AgSbTeO₆ (Imma, #74) | HSE | computed least direct gap 1.78 eV
cubic ScN | HSE | computed least direct gap 2.00 eV [measured: smallest direct gap = 2.1 eV (rock-salt)]